Calculated properties

Crystal  Symmetry  Method  Remark  Result
orthorhombic cadmium diphosphide  -  r2SCAN with spin–orbit coupling  -  undoped Seebeck coefficient at 900 K in the density-of-states scattering model -260 uV/K
BiInSe₂  C2/m  r2SCAN with spin–orbit coupling  The undoped crystal's own electrons and holes change the coefficient by 10 μV/K or more up to 10²⁰ per cm³ at 300 K, up to 10²⁰ at 600 K and up to 10²⁰ at 900 K, and the second set's often at heavier doping and lower temperature too. Those values hang on the overlap, and on giving electrons and holes the same relaxation time. r2SCAN can close a real gap. HSE06 gives these bands no gap  undoped Seebeck coefficient at 300 K in the density-of-states scattering model -17 uV/K; undoped Seebeck coefficient at 600 K in the density-of-states scattering model -25 uV/K; undoped Seebeck coefficient at 900 K in the density-of-states scattering model -22 uV/K
cubic cesium tin chloride  -  HSE06 with spin–orbit coupling  -  undoped Seebeck coefficient at 600 K in the density-of-states scattering model 562 uV/K; undoped Seebeck coefficient at 900 K in the density-of-states scattering model 416 uV/K
AuGeP  C2  r2SCAN with spin–orbit coupling  The undoped crystal's own electrons and holes change the coefficient by 10 μV/K or more up to 10¹⁸ per cm³ at 600 K and up to 10¹⁹ at 900 K, and the second set's often at heavier doping and lower temperature too. Those values hang on the gap, and on giving electrons and holes the same relaxation time. r2SCAN usually makes a gap too narrow. HSE06 gives these bands a gap of 0.57 eV  undoped Seebeck coefficient at 300 K in the density-of-states scattering model -328 uV/K; undoped Seebeck coefficient at 600 K in the density-of-states scattering model -164 uV/K; undoped Seebeck coefficient at 900 K in the density-of-states scattering model -86 uV/K
AlTaS₄  P2/m  r2SCAN with spin–orbit coupling  The undoped crystal's own electrons and holes change the coefficient by 10 μV/K or more up to 10¹⁸ per cm³ at 300 K, up to 10²⁰ at 600 K and up to 10²⁰ at 900 K, and the second set's often at heavier doping and lower temperature too. Those values, of which some even have their sign reversed, hang on the gap, and on giving electrons and holes the same relaxation time. r2SCAN usually makes a gap too narrow. HSE06 gives these bands a gap of 0.55 eV  undoped Seebeck coefficient at 300 K in the density-of-states scattering model -190 uV/K; undoped Seebeck coefficient at 600 K in the density-of-states scattering model -148 uV/K; undoped Seebeck coefficient at 900 K in the density-of-states scattering model -139 uV/K
Ba₆AsP₃  R3  HSE06 with spin–orbit coupling  -  undoped Seebeck coefficient at 900 K in the density-of-states scattering model -748 uV/K
AgPtAsS₂  Cmc2₁  r2SCAN with spin–orbit coupling  The undoped crystal's own electrons and holes change the coefficient by 10 μV/K or more up to 10¹⁸ per cm³ at 300 K, up to 10¹⁹ at 600 K and up to 10²⁰ at 900 K, and the second set's often at heavier doping and lower temperature too. Those values, of which some even have their sign reversed, hang on the gap, and on giving electrons and holes the same relaxation time. r2SCAN usually makes a gap too narrow. HSE06 gives these bands a gap of 0.69 eV  undoped Seebeck coefficient at 300 K in the density-of-states scattering model -131 uV/K; undoped Seebeck coefficient at 600 K in the density-of-states scattering model -23 uV/K
β-silver metavanadate  Cm  r2SCAN with spin–orbit coupling  The holes are so heavy that they may hop rather than move in bands, which the calculation assumes  undoped Seebeck coefficient at 900 K in the density-of-states scattering model -366 uV/K
AgBi₂InS₅  Cmc2₁  r2SCAN with spin–orbit coupling  The undoped crystal's own electrons and holes change the coefficient by 10 μV/K or more up to 10¹⁸ per cm³ at 900 K, and the second set's often at heavier doping and lower temperature too. Those values hang on the gap, and on giving electrons and holes the same relaxation time. r2SCAN usually makes a gap too narrow. HSE06 gives these bands a gap of 1.51 eV  undoped Seebeck coefficient at 600 K in the density-of-states scattering model -523 uV/K; undoped Seebeck coefficient at 900 K in the density-of-states scattering model -278 uV/K
Zr2InC MAX phase  P63/mmc  r2SCAN with spin–orbit coupling  The undoped crystal's own electrons and holes change the coefficient by 10 μV/K or more up to 10²¹ per cm³ at 300 K, up to 10²¹ at 600 K and up to 10²¹ at 900 K, and the second set's often at heavier doping and lower temperature too. Those values hang on the overlap, and on giving electrons and holes the same relaxation time. r2SCAN can close a real gap. HSE06 gives these bands no gap  undoped Seebeck coefficient at 300 K in the density-of-states scattering model -2 uV/K; undoped Seebeck coefficient at 900 K in the density-of-states scattering model -6 uV/K
YAgMgTe₃  P2₁/m  r2SCAN with spin–orbit coupling  The undoped crystal's own electrons and holes change the coefficient by 10 μV/K or more up to 10¹⁸ per cm³ at 600 K and up to 10¹⁹ at 900 K, and the second set's often at heavier doping and lower temperature too. Those values, of which some even have their sign reversed, hang on the gap, and on giving electrons and holes the same relaxation time. r2SCAN usually makes a gap too narrow. HSE06 gives these bands a gap of 0.89 eV  undoped Seebeck coefficient at 600 K in the density-of-states scattering model -297 uV/K; undoped Seebeck coefficient at 900 K in the density-of-states scattering model -296 uV/K
Bi₅CuS₈  C2  r2SCAN with spin–orbit coupling  The undoped crystal's own electrons and holes change the coefficient by 10 μV/K or more up to 10²⁰ per cm³ at 300 K, up to 10²⁰ at 600 K and up to 10²¹ at 900 K, and the second set's often at heavier doping and lower temperature too. Those values, of which some even have their sign reversed, hang on the overlap, and on giving electrons and holes the same relaxation time. r2SCAN can close a real gap. HSE06 gives these bands a gap of 0.32 eV  undoped Seebeck coefficient at 300 K in the density-of-states scattering model -104 uV/K; undoped Seebeck coefficient at 600 K in the density-of-states scattering model -108 uV/K; undoped Seebeck coefficient at 900 K in the density-of-states scattering model -98 uV/K